DFT results

compound  space group  case  theory  remark  result
L12 Fe<sub>3</sub>Ga(311) slab  -  thickness t = 4.3 Å  r2SCAN  -  net magnetization 2.04 μ_B/atom
Ca<sub>6</sub>(Te<sub>2</sub>O<sub>6</sub>)(TeO<sub>3</sub>)<sub>2</sub>Br<sub>4</sub>  C2/m  -  r2SCAN  -  average Bader volume per Ca atom 12.8 Å³; average Bader volume per Te atom 18.8 Å³; average Bader volume per Br atom 36.2 Å³; average Bader volume per O atom 14.6 Å³
Li2PdBr6  P-31m  -  r2SCAN+rVV10  -  m<sub>e</sub>* (∥ ab) 4.0 m₀; effective mass of electrons along the crystallographic c axis 1.8 m₀
BiGa<sub>2</sub>S<sub>4</sub>  P4/nnc  -  r2SCAN  -  lattice thermal conductivity along the a axis at 300 K from the Boltzmann transport equation with r2SCAN 3.20 W/m·K; lattice contribution to the thermal conductivity along b at 300 K (Boltzmann transport, r2SCAN meta-GGA) 3.20 W/m·K; lattice thermal conductivity along the c axis at 300 K (BTE, r2SCAN) 7.33 W/m·K; r2SCAN BTE mean free path Λ<sub>50</sub> at 50% thermal conductivity accumulation at 300 K 58.5 nm; isotropic average of the lattice thermal conductivity tensor at 300 K without isotopic disorder (phonon Boltzmann equation, r2SCAN meta-GGA) 4.65 W/m·K; 4-phonon to total scattering rate ratio for heat-carrying modes (phonon BTE, r2SCAN, 300 K) 7.8 %
BaSrCoF<sub>6</sub>  P-31c  -  r2SCAN+U shifted to the HSE06 gap  -  RI at 589 nm (polarization ⊥ c) 1.47; c-axis refractive index at 589 nm 1.45
RhSi<sub>3</sub>P<sub>3</sub>  P2<sub>1</sub>  -  r2SCAN  without LO-TO splitting  top zone-centre optical mode 514 1/cm
Na<sub>2</sub>SrZrF<sub>8</sub>  I-4  -  r2SCAN  -  energy above the ground-state hull 21 meV/atom; cohesive energy per atom 5.16 eV/atom; mass density 3.73 g cm⁻³
Cu2HgSnSe2Te2  Fmm2  -  LDA  -  volume per atom 26.3 Å³ per atom
K<sub>2</sub>CaCeO<sub>4</sub>  P2/m  -  r2SCAN  -  electron DOS mass m<sub>de</sub> 21 m₀; effective density of states for electrons at T = 300 K 2.4e+21 cm⁻³; E<sub>CB2</sub> − E<sub>CB1</sub> 0.14 eV; effective hole mass 2.8 m₀; valence-band density-of-states effective mass 3.3 m₀; effective valence band density of states (300 K) 1.5e+20 cm⁻³
In<sub>3</sub>Te<sub>4</sub>  P-43m  -  r2SCAN+rVV10  -  density of states at the Fermi level with spin-orbit coupling 0.51 per eV per atom
ordered BaMg<sub>0.5</sub>Zn<sub>0.5</sub>As<sub>2</sub>  I-4m2  -  r2SCAN+rVV10  has imaginary modes; without LO-TO splitting  top zone-centre optical mode 316 1/cm
RbGdTeSe  R3m  -  r2SCAN+rVV10  -  conduction-band effective mass 0.66 m₀
ordered Hg<sub>0.5</sub>Mg<sub>0.5</sub>S<sub>0.75</sub>Se<sub>0.25</sub>  Pmm2  fixed Cd<sub>2</sub>Mg<sub>2</sub>S<sub>3</sub>Se cell  evGW0@r2SCAN  -  theoretical band gap E<sub>g</sub> 2.06 eV
Sc<sub>4</sub>TiTa<sub>3</sub>N<sub>8</sub>  R-3m  -  r2SCAN  -  DOS at the Fermi level 0.34 per eV per atom
rhombohedral LiRhO<sub>2</sub>(10-14)/cubic GaAs(110) heterostructure  -  -  r2SCAN+rVV10 with HSE06 band edges  -  ΔE<sub>v</sub> (LiRhO<sub>2</sub> relative to GaAs) -0.930 eV; ΔE<sub>c</sub> (LiRhO<sub>2</sub> relative to GaAs) 1.15 eV
Sr2NiAuSn4  Amm2  -  r2SCAN  -  volume per atom 25.9 Å³ per atom
Cs<sub>2</sub>TlTiBr<sub>6</sub>  P-1  -  r2SCAN+U+rVV10  -  volume magnetization μ<sub>0M</sub> 0.032 T
NbRhCoCu  F-43m  -  LDA  -  ΔE<sub>f</sub> -0.18 eV/atom
Sr2(SO3)(SO4)  Cm  -  r2SCAN  -  C44 38.4 GPa; C55 29.7 GPa; C66 7.4 GPa; C15 3.7 GPa; C25 14.3 GPa; C35 8.4 GPa
Sr<sub>2</sub>V<sub>2</sub>O<sub>7</sub>  P-1  -  r2SCAN  -  phonon contribution to the Helmholtz free energy (T = 50 K) 68 meV/atom; phonon contribution to the Helmholtz free energy (T = 100 K) 66 meV/atom; phonon contribution to the Helmholtz free energy (T = 200 K) 55 meV/atom; phonon contribution to the Helmholtz free energy (T = 298 K) 36 meV/atom; phonon contribution to the Helmholtz free energy (T = 600 K) -56 meV/atom; phonon contribution to the Helmholtz free energy (T = 1000 K) -234 meV/atom
Ga3Al2P3S3  Pmm2  -  r2SCAN  -  pressure derivative of the band gap -13.7 meV/GPa; theoretical V(dE_g/dV) 0.81 eV; K 59.0 GPa
BaSbO(BO<sub>3</sub>)  Pnma  p-type conduction  HSE06+SOC  -  Seebeck coefficient α for a doping density of 1e+18/cm³ at 900 K 805 μV K⁻¹; Seebeck coefficient α for a doping density of 1e+19/cm³ at 900 K 607 μV K⁻¹; Seebeck coefficient α for a doping density of 1e+20/cm³ at 900 K 408 μV K⁻¹; Seebeck coefficient α for a doping density of 1e+21/cm³ at 900 K 206 μV K⁻¹
MgBe<sub>2</sub>Se<sub>3</sub>  Cc  -  r2SCAN  -  hole Fröhlich polaron binding energy 53 meV; electron polaron binding energy (Fröhlich model) 35 meV
BaAgAs  P6<sub>3</sub>/mmc  -  r2SCAN+SOC  The undoped crystal's own electrons and holes change the coefficient by 10 μV/K or more up to 10¹⁸ per cm³ at 600 K and up to 10¹⁹ at 900 K, and the second set's often at heavier doping and lower temperature too. Those values hang on the gap, and on giving electrons and holes the same relaxation time. r2SCAN usually makes a gap too narrow. HSE06 gives these bands a gap of 0.65 eV  intrinsic thermopower at 300 K -87 μV K⁻¹; intrinsic thermopower at 600 K 70 μV K⁻¹; intrinsic thermopower at 900 K 79 μV K⁻¹